DFT results

Calculations on the (210) surface of LaPd3Se4 (Pm-3n) with r²SCAN yield a surface energy γ of 0.77 J m⁻².
Calculations on ZrWMo (121) (Imma, orthorhombic) with r²SCAN yield a surface energy γ of 2.91 J m⁻².
With r²SCAN, we obtain for Cu2MgSiSe3S (110) (Pmn21, orthorhombic) a surface energy γ of 0.30 J m⁻².
Calculations on Sr4ZnIn3 (110) (P4/mmm, tetragonal) (13.9 Å thick layer) with r²SCAN yield a surface energy γ of 0.56 J m⁻².
Calculations on Na4Al3HSi3O14 (11-1) (Cc, monoclinic) with r²SCAN (remark: may be polar) yield a surface energy γ of 1.30 J m⁻².
Calculations on Ti3Pd2 (110) (P4/mmm, tetragonal) (8.0 Å thick layer) with r2SCAN+rVV10 (remark: doubtful: it includes the strain energy of another functional's geometry) yield a surface energy γ of 2.11 J m⁻².
With r²SCAN, we obtain for the (103) surface of TiNbTc (I4mm) a surface energy γ of 2.53 J m⁻².
With GGA-PBEsol, we obtain for SnSeTe (110) (C2/m, monoclinic) (15.1 Å thick layer) a surface energy γ of 0.32 J m⁻².
With r²SCAN, we obtain for Mg2Ag5Ga3 (111) (P4/mmm, tetragonal) a surface energy γ of 0.67 J m⁻².
With r2SCAN+rVV10, we obtain for SnGeSe3 (001) (C2/m, monoclinic) a surface energy γ of 0.14 J m⁻².
Calculations on HfRhBi (101) (Pnma, orthorhombic) with r2SCAN+rVV10 yield a surface energy γ of 1.02 J m⁻².
With r²SCAN, we obtain for the (101) surface of Ca2NiO4 (I4/mmm) (ending in half a plane of NiO over O) a surface energy γ of 1.14 J m⁻².
Calculations on La3Co2Ge4 (010) (C2/m, monoclinic) (8.3 Å thick layer) with r²SCAN (remark: doubtful: it includes the strain energy of another functional's geometry) yield a surface energy γ of 1.31 J m⁻².
Calculations on the (100) surface of BiSn7O16 (Immm) with r²SCAN yield a surface energy γ of 1.19 J m⁻².
Calculations on NaBa24N8F23 (20-1) (Cm, monoclinic) with r²SCAN (remark: may be polar) yield a surface energy γ of 0.22 J m⁻².
Calculations on the (0001) surface of La3Si2 (R-3) with r²SCAN yield a surface energy γ of 0.81 J m⁻².
Calculations on ZrGe8Si3Se24 (211) (P1, triclinic) with r2SCAN+rVV10 yield a surface energy γ of 0.54 J m⁻².
Calculations on alpha-LiBO2 (10-4) with r²SCAN yield a surface energy γ of 0.33 J m⁻².
With r²SCAN, we obtain for Nb4V3Mn11 (01-13) (P-3m1, trigonal) a surface energy γ of 2.42 J m⁻².
Calculations on alpha-Na2UO4 (100) (14.2 Å thick layer) with PBEsol+U+D3(BJ) yield a surface energy γ of 0.89 J m⁻².
Calculations on the (102) surface of NbVO5 (P4/nmm) (ending in O (out of VO3) over O, half a plane of O, Nb, VO3, O, VO2 (out of VO3) and Nb) with r²SCAN yield a surface energy γ of 0.51 J m⁻².
Calculations on CdSbP (100) (C2, monoclinic) (8.8 Å thick layer) with r²SCAN yield a surface energy γ of 0.50 J m⁻².
Calculations on the (20-1) surface of BiTeSe (C2/m) (ending in Se over Te) with r2SCAN+rVV10 yield a surface energy γ of 0.21 J m⁻².
With r2SCAN+rVV10, we obtain for CsAsTe (102) (P-421c, tetragonal) (remark: perhaps lowered by a distortion) a surface energy γ of 0.22 J m⁻².